DFT results

Compound & Space group & System & Functional & Remark & Result \\
\hline
MnZn2Ga2P4 & Cm & - & r²SCAN+rVV10 & - & site magnetic moment (max.) 3.98 μ_B; saturation magnetization 0.00 T; energetic preference for ferromagnetism over the lowest-lying alternative ordering -143 meV per magnetic atom \\
AlSi2S & P-3m1 & (0001) face & r²SCAN+D4 & - & surface energy σ 0.11 J m-2 \\
Sr2PbSnSe4 & P2/m & Mössbauer signal from 119Sn nuclei & r²SCAN+rVV10 & - & Sn Mössbauer isomer shift with respect to CaSnO3 or SnO2 4.02 mm/s; electric quadrupole splitting at the tin nucleus -0.03 mm/s; V_zz at the Sn nucleus 0.41 ×10²¹ V/m²; η_Q(Sn) 0.13 \\
Mg3WO6 & P21/c & - & r²SCAN & - & second-order elastic constant C46 -1.7 GPa \\
Ba2B6O9(OH)4 & P21 & on the r2SCAN structure & G0W0 and the Bethe-Salpeter equation, for the lowest exciton, which may be dark or indirect & - & calculated optical bandgap (E_g^opt) 7.72 eV \\
Y6Ni2Ga & Immm & - & r²SCAN & - & Y-4d N(E_F) per eV per Y atom 0.90; Ni-3d N(E_F) per eV per Ni atom 0.42; Ga-4s N(E_F) per eV per Ga atom 0.031; Ga-4p N(E_F) per eV per Ga atom 0.28 \\
hexagonal tungsten diselenide (0001)/zircon-type zirconium silicate (100) interface & - & - & r²SCAN+rVV10 & - & separation work 0.385 J m-2; minimum atom–atom distance between film and substrate 3.00 Å; interface dipole barrier -0.184 eV \\
schafarzikite-type MgSb2O4 & - & Sb_i & r²SCAN with HSE06 band edges & further charges may be stable & (+3/+2) charge transition level above the VBM 1.73 eV; (+3/+2) charge transition level below the CBM 1.69 eV; (+2/+1) charge transition level above the VBM 1.79 eV; (+2/+1) charge transition level below the CBM 1.63 eV; (+1/0) charge transition level above the VBM 2.18 eV; (+1/0) charge transition level below the CBM 1.25 eV \\
Ag4Al5 & C2/m & - & r²SCAN & - & interband contribution to ε_2 at 0.5 eV 162; interband contribution to ε_2 at 0.75 eV 96; interband contribution to ε_2 at 1 eV 59; interband contribution to ε_2 at 1.25 eV 37; interband contribution to ε_2 at 1.5 eV 26; interband contribution to ε_2 at 2 eV 16 \\
Zr2NiGe & P21/m & - & r²SCAN & - & V_zz at the Ni nucleus 0.58 ×10²¹ V/m²; η_Q(Ni) 0.43; modulus of the nickel nuclear quadrupole coupling e²Qq/h 2.26 MHz; max. NQR freq. (Ni) 1.16 MHz; V_zz at the Ge nucleus -1.99 ×10²¹ V/m²; η_Q(Ge) 0.48 \\
ordered Cd0.5Zn0.5Se & P-4m2 & V_Se (q = 0), Se-rich & r²SCAN+rVV10 & - & formation energy of the unrelaxed defect 4.17 eV; change in total magnetic moment 0.0 μ_B \\
Cd2ZnTe2Se & Cmc21 & - & r²SCAN+rVV10 & - & volume 30.1 Å^3/atom \\
Sc3Zn4Sn2 & P-62m & - & GGA-PBEsol & - & enthalpy of formation -0.47 eV/atom \\
Ta2AuC & P63/mmc & - & r²SCAN & metallic, and in good metals electrons carry most of the heat & bulk-to-shear modulus ratio 2.57; speed of sound (longitudinal) 4.68 km s⁻¹; shear sound velocity 2.37 km s⁻¹; average elastic wave velocity v_m 2.66 km s⁻¹; T_Debye 323 K; lower limit of lattice thermal conductivity 0.87 W/m-K \\
Sc6AgAl5 & Cmmm & - & r²SCAN & - & width of the hyperbolic region 0.00 eV; mean interband ε″ (800–2500 nm) 22 \\
Rb2GeBr5Cl & I4mm & - & r²SCAN+rVV10 & - & energy above hull (E_hull) 4 meV atom⁻¹; cohesive energy 2.93 eV/atom; density ρ 4.11 g/cm^3 \\
ZrTiAgAu & P4mm & - & r²SCAN & - & shear elastic modulus 55.0 GPa; Young modulus 144 GPa; Poisson ratio 0.31; density ρ 9.94 g/cm^3; bulk modulus of elasticity 125 GPa; A_U 0.99 \\
Nb5Ir4Au & P4/mmm & - & r²SCAN & - & mean interband ε″ (800–2500 nm) 36 \\
Ca5Ga2Sb6 & Pbam & (120) face & r²SCAN+rVV10 & perhaps lowered by a distortion & surface energy σ 0.79 J m-2 \\
Li4CeSc3S8 & R-3m & - & r²SCAN & - & magnetization M 0.06 μB/atom \\
half-Heusler YPtSb & - & - & r²SCAN & - & m_e* 0.05 m_e \\
HfZrO4 & Pc & vacancy of Hf next to a vacancy of O, an ordered alloy & PBE0 & v_Hf–v_O(-4) may not be converged; v_Hf–v_O(-6) may not be converged & (−4/−6) charge transition level above the VBM 5.93 eV \\
Co2V2O7 & Fdd2 & - & r²SCAN+U & - & enthalpy of formation -1.98 eV/atom \\
NbSb2AsO8 & Pc & no spin & r²SCAN+rVV10 & - & enthalpy of formation -1.85 eV/atom \\
trigonal CaMg2Sb2(0001)/stannite silver zinc tin sulfide (001) interface & - & - & r²SCAN+rVV10 & - & separation work 0.97 J m-2; minimum atom–atom distance between film and substrate 2.48 Å; interface dipole barrier -0.69 eV \\
film of orthorhombic OsAs2(101) on tetragonal praseodymium oxychloride (001) & - & - & r²SCAN+rVV10 with HSE06 band edges & 4f levels left out & VBM of the film relative to the substrate 3.03 eV; CBM of the film relative to the substrate -1.61 eV \\
CsTl & Fddd & (001) face, Cs termination above Cs and 2 Tl & r²SCAN & - & energy of occupied surface states above the valence band maximum 0.14 eV; direction-averaged surface stress (tensile positive) 0.2 N/m \\
Sc2AlInN4 & Pm & - & r²SCAN & - & enthalpy of formation -1.35 eV/atom \\
α-Mg3As2 & - & - & r²SCAN & - & magnetization M 0.00 μB/atom \\
Mg5Rh6Sn & Cmmm & - & r²SCAN & - & width of the hyperbolic region 0.00 eV; mean interband ε″ (800–2500 nm) 20 \\
CuAu3Te2 & R-3m & (0001) surface, ending in half a plane of Cu over Te & r²SCAN+rVV10 & - & Δz of surface Cu (positive away from the slab center) -0.51 Å \\
AuCuFe2O4 & P-6m2 & - & GGA-PBEsol & doubtful: it relaxed to a cell whose proportions differ from the given one's by over 8% & enthalpy of formation -0.93 eV/atom \\